tetragonal HfTiZrSn (P4mm, No. 99)
functional: PBEsol+DMFT
linear specific heat coefficient γ: 13.396 mJ/(mol K²)

Ge38S62 glass
functional: r²SCAN+rVV10
remark: a learned potential made the glass
vibrational entropy (300 K): 3.74 k_B per atom
zero-point vibrational energy: 40.9 meV atom⁻¹

orthorhombic Co3Pd (Pmmn, No. 59)
functional: PBEsol+DMFT
linear specific heat coefficient γ: 90.84 mJ/(mol K²)

cubic ZrNbFe4 (F-43m, No. 216)
functional: r²SCAN
distance to the convex hull: 28 meV atom⁻¹
crystal binding energy relative to isolated atoms: 5.22 eV/atom
total density of states (TDOS) at EF: 0.84 per eV per atom
bare Sommerfeld coefficient: 11.88 mJ/(mol K²)
theoretical density: 7.89 g/cm3

pseudowollastonite-type SrGeO3
functional: r²SCAN
heat capacity Cv at 50 K: 20.5 J/(mol K)
heat capacity Cv at 100 K: 49.5 J/(mol K)
heat capacity Cv at 200 K: 80.5 J/(mol K)
heat capacity Cv at 298 K: 96.5 J/(mol K)
heat capacity Cv at 600 K: 115.0 J/(mol K)
heat capacity Cv at 1000 K: 121.0 J/(mol K)

trigonal Ba4Te2I3 (P-3m1, No. 164)
functional: r²SCAN+rVV10
distance to the convex hull: 50 meV atom⁻¹
crystal binding energy relative to isolated atoms: 3.99 eV/atom
total density of states (TDOS) at EF: 0.21 per eV per atom
bare Sommerfeld coefficient: 4.41 mJ/(mol K²)
theoretical density: 4.84 g/cm3
SOC-corrected formation energy: -1.948 eV/atom

orthorhombic YGaAl (Pnma, No. 62)
functional: r²SCAN
distance to the convex hull: 28 meV atom⁻¹
crystal binding energy relative to isolated atoms: 4.17 eV/atom
total density of states (TDOS) at EF: 0.56 per eV per atom
bare Sommerfeld coefficient: 3.93 mJ/(mol K²)
theoretical density: 5.02 g/cm3

orthorhombic TaNiP (Pnma, No. 62)
functional: PBEsol+DMFT
linear specific heat coefficient γ: 0.867 mJ/(mol K²)

tetragonal MgFe3Cu2Al4 (P4/mmm, No. 123), double counting: fixed, bands: pbesol, kelvin: 600
functional: PBEsol+DMFT at 600 K with a fixed double counting
magnetic-ion PDOS normalized to the total DOS at the poorer DMFT gap edge (0 when the gap is absent or determined by a wide band): 0.00 %
electronic heat capacity coefficient by DMFT: 44 mJ/(mol K²)

LaHfSn3 (P63/mmc)
functional: r²SCAN
distance to the convex hull: 33 meV atom⁻¹
crystal binding energy relative to isolated atoms: 4.58 eV/atom
total density of states (TDOS) at EF: 0.25 per eV per atom
bare Sommerfeld coefficient: 2.90 mJ/(mol K²)
theoretical density: 8.21 g/cm3
SOC-corrected formation energy: -0.569 eV/atom

ZrTiTe4 (P2/m), +5.4% shear strain between [010] and [100]
functional: PBEsol+DMFT
linear specific heat coefficient γ: 5.388 mJ/(mol K²)

orthorhombic Cr2ZrO8 (Pmn21, No. 31)
functional: r²SCAN
vib. entropy (50 K): 32 J/(mol K)
vib. entropy (100 K): 82 J/(mol K)
vib. entropy (200 K): 173 J/(mol K)
vib. entropy (298 K): 244 J/(mol K)
vib. entropy (600 K): 400 J/(mol K)
vib. entropy (1000 K): 530 J/(mol K)

rhombohedral Gd3Pt4 (R-3, No. 148)
functional: r²SCAN
distance to the convex hull: 6 meV atom⁻¹
crystal binding energy relative to isolated atoms: 6.20 eV/atom
total density of states (TDOS) at EF: 0.36 per eV per atom
bare Sommerfeld coefficient: 5.88 mJ/(mol K²)
theoretical density: 14.15 g/cm3
SOC-corrected formation energy: -1.181 eV/atom

Fe5B2Si (I4/mcm), +2.4% uniaxial strain along [100], other dimensions held
functional: PBEsol+DMFT
linear specific heat coefficient γ: 107.92 mJ/(mol K²)

monoclinic Mg5CoO6 (C2/m, No. 12)
functional: r²SCAN+U
heat capacity Cv at 50 K: 8 J/(mol K)
heat capacity Cv at 100 K: 55 J/(mol K)
heat capacity Cv at 200 K: 167 J/(mol K)
heat capacity Cv at 298 K: 224 J/(mol K)
heat capacity Cv at 600 K: 277 J/(mol K)
heat capacity Cv at 1000 K: 292 J/(mol K)

orthorhombic AuIn4 (Ccce, No. 68)
functional: r²SCAN
crystal binding energy relative to isolated atoms: 2.77 eV/atom
total density of states (TDOS) at EF: 0.40 per eV per atom
bare Sommerfeld coefficient: 4.70 mJ/(mol K²)
theoretical density: 8.77 g/cm3
SOC-corrected formation energy: -0.173 eV/atom

orthorhombic Eu2PdGe (Amm2, No. 38)
functional: r²SCAN
distance to the convex hull: 41 meV atom⁻¹
crystal binding energy relative to isolated atoms: 3.82 eV/atom
total density of states (TDOS) at EF: 0.79 per eV per atom
bare Sommerfeld coefficient: 7.40 mJ/(mol K²)
theoretical density: 7.67 g/cm3

cubic MgTaCo2 (Fm-3m, No. 225), constrained to the MgTaIr2 lattice
functional: PBEsol+DMFT
linear specific heat coefficient γ: 27.320 mJ/(mol K²)

tetragonal Ni9AuSn2 (P4/mmm, No. 123)
functional: PBEsol+DMFT
linear specific heat coefficient γ: 72.08 mJ/(mol K²)

ZrFeGe2 (Pbam)
functional: r²SCAN
distance to the convex hull: 9 meV atom⁻¹
crystal binding energy relative to isolated atoms: 5.01 eV/atom
total density of states (TDOS) at EF: 0.46 per eV per atom
bare Sommerfeld coefficient: 4.36 mJ/(mol K²)
theoretical density: 7.64 g/cm3

rhombohedral ordered Ba0.5Ca0.5Au2Bi (R-3m, No. 166)
functional: r²SCAN+rVV10
distance to the convex hull: 136 meV atom⁻¹
crystal binding energy relative to isolated atoms: 3.62 eV/atom
total density of states (TDOS) at EF: 0.42 per eV per atom
bare Sommerfeld coefficient: 3.96 mJ/(mol K²)
theoretical density: 11.48 g/cm3
SOC-corrected formation energy: -0.484 eV/atom

tetragonal LaPtGe (I41md, No. 109)
functional: r²SCAN
heat capacity Cv at 50 K: 38.1 J/(mol K)
heat capacity Cv at 100 K: 59.1 J/(mol K)
heat capacity Cv at 200 K: 69.9 J/(mol K)
heat capacity Cv at 298 K: 72.6 J/(mol K)
heat capacity Cv at 600 K: 74.4 J/(mol K)
heat capacity Cv at 1000 K: 74.7 J/(mol K)

cubic Sc3Al5O12 (Ia-3d, No. 230)
functional: r²SCAN, quasi-harmonic to first order, at constant pressure, with the electrons' part, if any
constant-pressure heat capacity Cp at 300 K computed with the r2SCAN functional: 346 J/(mol K)

BaGaAlS4 (P4/nbm)
functional: r²SCAN+rVV10
heat capacity Cv at 50 K: 42.7 J/(mol K)
heat capacity Cv at 100 K: 88.2 J/(mol K)
heat capacity Cv at 200 K: 136.5 J/(mol K)
heat capacity Cv at 298 K: 154.7 J/(mol K)
heat capacity Cv at 600 K: 168.7 J/(mol K)
heat capacity Cv at 1000 K: 172.2 J/(mol K)